Computed values

When BaAl2S4 (space group P4/nbm, #125) is calculated with r2SCAN+rVV10, the isochoric heat capacity (50 K) is 38.5 J/(mol K), the isochoric heat capacity (100 K) is 82.6 J/(mol K), the isochoric heat capacity (200 K) is 130.9 J/(mol K), the isochoric heat capacity (298 K) is 151.2 J/(mol K), the isochoric heat capacity (600 K) is 168.0 J/(mol K) and the isochoric heat capacity (1000 K) is 172.2 J/(mol K).

We ran r2SCAN on Ag2Cr2GeS6 (space group C2/m, #12) and found that its isochoric heat capacity (50 K) is 62 J/(mol K), its isochoric heat capacity (100 K) is 132 J/(mol K), its isochoric heat capacity (200 K) is 216 J/(mol K), its isochoric heat capacity (298 K) is 244 J/(mol K), its isochoric heat capacity (600 K) is 266 J/(mol K) and its isochoric heat capacity (1000 K) is 272 J/(mol K).

When Dy3BeCrS7 (space group P6_3, #173) is calculated with r2SCAN, the isochoric heat capacity (50 K) is 62 J/(mol K), the isochoric heat capacity (100 K) is 146 J/(mol K), the isochoric heat capacity (200 K) is 234 J/(mol K), the isochoric heat capacity (298 K) is 265 J/(mol K), the isochoric heat capacity (600 K) is 290 J/(mol K) and the isochoric heat capacity (1000 K) is 296 J/(mol K).

We ran r2SCAN on Ti2Ga3 (space group P4/m, #83) and found that its isochoric heat capacity (50 K) is 25.0 J/(mol K), its isochoric heat capacity (100 K) is 71.0 J/(mol K), its isochoric heat capacity (200 K) is 106.0 J/(mol K), its isochoric heat capacity (298 K) is 115.5 J/(mol K), its isochoric heat capacity (600 K) is 122.5 J/(mol K) and its isochoric heat capacity (1000 K) is 124.0 J/(mol K).

We ran r2SCAN+U on CoAs2O6 (space group P-31m, #162) and found that its isochoric heat capacity (50 K) is 13.5 J/(mol K), its isochoric heat capacity (100 K) is 47.7 J/(mol K), its isochoric heat capacity (200 K) is 110.7 J/(mol K), its isochoric heat capacity (298 K) is 153.0 J/(mol K), its isochoric heat capacity (600 K) is 201.6 J/(mol K) and its isochoric heat capacity (1000 K) is 215.1 J/(mol K).

When K4CdCl6 (space group R-3c) is calculated with r2SCAN+rVV10, the isochoric heat capacity (50 K) is 113 J/(mol K), the isochoric heat capacity (100 K) is 207 J/(mol K), the isochoric heat capacity (200 K) is 254 J/(mol K), the isochoric heat capacity (298 K) is 265 J/(mol K), the isochoric heat capacity (600 K) is 272 J/(mol K) and the isochoric heat capacity (1000 K) is 274 J/(mol K).

When Fe3AlSi2 (space group P4/mmm) is calculated with r2SCAN, the isochoric heat capacity (50 K) is 7.2 J/(mol K), the isochoric heat capacity (100 K) is 43.2 J/(mol K), the isochoric heat capacity (200 K) is 102.0 J/(mol K), the isochoric heat capacity (298 K) is 124.8 J/(mol K), the isochoric heat capacity (600 K) is 142.8 J/(mol K) and the isochoric heat capacity (1000 K) is 147.0 J/(mol K).

We ran r2SCAN on ThRhGa (space group P-62m, #189) and found that its isochoric heat capacity (50 K) is 34.5 J/(mol K), its isochoric heat capacity (100 K) is 59.1 J/(mol K), its isochoric heat capacity (200 K) is 70.2 J/(mol K), its isochoric heat capacity (298 K) is 72.6 J/(mol K), its isochoric heat capacity (600 K) is 74.4 J/(mol K) and its isochoric heat capacity (1000 K) is 74.7 J/(mol K).

When Ba2MgBiAs (space group Cmc2_1, #36) is calculated with r2SCAN+rVV10, the isochoric heat capacity (50 K) is 63.5 J/(mol K), the isochoric heat capacity (100 K) is 99.0 J/(mol K), the isochoric heat capacity (200 K) is 117.0 J/(mol K), the isochoric heat capacity (298 K) is 121.0 J/(mol K), the isochoric heat capacity (600 K) is 124.0 J/(mol K) and the isochoric heat capacity (1000 K) is 124.5 J/(mol K).

When LaPS (space group Pnma) is calculated with r2SCAN, the isochoric heat capacity (50 K) is 16.5 J/(mol K), the isochoric heat capacity (100 K) is 42.3 J/(mol K), the isochoric heat capacity (200 K) is 63.3 J/(mol K), the isochoric heat capacity (298 K) is 69.3 J/(mol K), the isochoric heat capacity (600 K) is 73.5 J/(mol K) and the isochoric heat capacity (1000 K) is 74.4 J/(mol K).

When Ca4NF5 (space group Immm, #71) is calculated with r2SCAN, the isochoric heat capacity (50 K) is 28 J/(mol K), the isochoric heat capacity (100 K) is 101 J/(mol K), the isochoric heat capacity (200 K) is 186 J/(mol K), the isochoric heat capacity (298 K) is 217 J/(mol K), the isochoric heat capacity (600 K) is 240 J/(mol K) and the isochoric heat capacity (1000 K) is 246 J/(mol K).

We ran r2SCAN on Ba2SrTeO6 (space group C2/m, #12) and found that its isochoric heat capacity (50 K) is 57 J/(mol K), its isochoric heat capacity (100 K) is 111 J/(mol K), its isochoric heat capacity (200 K) is 172 J/(mol K), its isochoric heat capacity (298 K) is 203 J/(mol K), its isochoric heat capacity (600 K) is 235 J/(mol K) and its isochoric heat capacity (1000 K) is 244 J/(mol K).

We ran r2SCAN on CuMg30AlO32 (space group P4/mmm, #123) and found that its isochoric heat capacity (50 K) is 38 J/(mol K), its isochoric heat capacity (100 K) is 269 J/(mol K), its isochoric heat capacity (200 K) is 858 J/(mol K), its isochoric heat capacity (298 K) is 1178 J/(mol K), its isochoric heat capacity (600 K) is 1472 J/(mol K) and its isochoric heat capacity (1000 K) is 1549 J/(mol K).

We ran r2SCAN on Ba3SrO4 (space group Cmmm, #65) and found that its isochoric heat capacity (50 K) is 64.0 J/(mol K), its isochoric heat capacity (100 K) is 126.4 J/(mol K), its isochoric heat capacity (200 K) is 172.0 J/(mol K), its isochoric heat capacity (298 K) is 185.6 J/(mol K), its isochoric heat capacity (600 K) is 196.0 J/(mol K) and its isochoric heat capacity (1000 K) is 198.4 J/(mol K).

We ran r2SCAN+rVV10 on V2P4S13 (space group P-1, #2) and found that its isochoric heat capacity (50 K) is 89 J/(mol K), its isochoric heat capacity (100 K) is 203 J/(mol K), its isochoric heat capacity (200 K) is 336 J/(mol K), its isochoric heat capacity (298 K) is 397 J/(mol K), its isochoric heat capacity (600 K) is 450 J/(mol K) and its isochoric heat capacity (1000 K) is 466 J/(mol K).

We ran r2SCAN on Co3GaAl2 (space group P4/mmm, #123) and found that its isochoric heat capacity (50 K) is 13.8 J/(mol K), its isochoric heat capacity (100 K) is 60.0 J/(mol K), its isochoric heat capacity (200 K) is 113.4 J/(mol K), its isochoric heat capacity (298 K) is 131.4 J/(mol K), its isochoric heat capacity (600 K) is 144.6 J/(mol K) and its isochoric heat capacity (1000 K) is 147.6 J/(mol K).

We ran r2SCAN on Ca3V2O3S4 (space group P63) and found that its isochoric heat capacity (50 K) is 54 J/(mol K), its isochoric heat capacity (100 K) is 138 J/(mol K), its isochoric heat capacity (200 K) is 222 J/(mol K), its isochoric heat capacity (298 K) is 254 J/(mol K), its isochoric heat capacity (600 K) is 284 J/(mol K) and its isochoric heat capacity (1000 K) is 294 J/(mol K).

When P3N3Cl3F3 (space group Cmc2_1, #36) is calculated with r2SCAN+rVV10, the isochoric heat capacity (50 K) is 64 J/(mol K), the isochoric heat capacity (100 K) is 103 J/(mol K), the isochoric heat capacity (200 K) is 166 J/(mol K), the isochoric heat capacity (298 K) is 205 J/(mol K), the isochoric heat capacity (600 K) is 262 J/(mol K) and the isochoric heat capacity (1000 K) is 283 J/(mol K).

When MgTi2O5 (space group Cmcm) is calculated with r2SCAN, the isochoric heat capacity (50 K) is 18.4 J/(mol K), the isochoric heat capacity (100 K) is 54.4 J/(mol K), the isochoric heat capacity (200 K) is 112.8 J/(mol K), the isochoric heat capacity (298 K) is 144.8 J/(mol K), the isochoric heat capacity (600 K) is 181.6 J/(mol K) and the isochoric heat capacity (1000 K) is 192.0 J/(mol K). When it is measured, the heat capacity is 146.86 J/(mol K) (298 K, low-temperature calorimetry).

We ran r2SCAN on PrEr3S6 (space group P2_1/m, #11) and found that its isochoric heat capacity (50 K) is 65 J/(mol K), its isochoric heat capacity (100 K) is 144 J/(mol K), its isochoric heat capacity (200 K) is 211 J/(mol K), its isochoric heat capacity (298 K) is 231 J/(mol K), its isochoric heat capacity (600 K) is 245 J/(mol K) and its isochoric heat capacity (1000 K) is 248 J/(mol K).

When Sr2YZrO6 (space group P21/c) is calculated with r2SCAN, the isochoric heat capacity (50 K) is 51 J/(mol K), the isochoric heat capacity (100 K) is 117 J/(mol K), the isochoric heat capacity (200 K) is 186 J/(mol K), the isochoric heat capacity (298 K) is 214 J/(mol K), the isochoric heat capacity (600 K) is 239 J/(mol K) and the isochoric heat capacity (1000 K) is 246 J/(mol K).

When Mo2TeSeS2 (space group P3m1, #156) is calculated with r2SCAN+rVV10, the isochoric heat capacity (50 K) is 25.8 J/(mol K), the isochoric heat capacity (100 K) is 69.6 J/(mol K), the isochoric heat capacity (200 K) is 117.0 J/(mol K), the isochoric heat capacity (298 K) is 133.2 J/(mol K), the isochoric heat capacity (600 K) is 145.2 J/(mol K) and the isochoric heat capacity (1000 K) is 148.2 J/(mol K).

We ran r2SCAN on Ag2MgTiS4 (space group I-4, #82) and found that its isochoric heat capacity (50 K) is 64.8 J/(mol K), its isochoric heat capacity (100 K) is 112.8 J/(mol K), its isochoric heat capacity (200 K) is 162.4 J/(mol K), its isochoric heat capacity (298 K) is 180.0 J/(mol K), its isochoric heat capacity (600 K) is 194.4 J/(mol K) and its isochoric heat capacity (1000 K) is 197.6 J/(mol K).

We ran r2SCAN+rVV10 on YSc2In3Se6 (space group C2/m) and found that its isochoric heat capacity (50 K) is 139 J/(mol K), its isochoric heat capacity (100 K) is 229 J/(mol K), its isochoric heat capacity (200 K) is 277 J/(mol K), its isochoric heat capacity (298 K) is 289 J/(mol K), its isochoric heat capacity (600 K) is 296 J/(mol K) and its isochoric heat capacity (1000 K) is 299 J/(mol K).